rhombohedral NaYSe2 (#166) was studied in HSE06 hybrid DFT, where its theoretical E_g^dir equals 3.745 eV.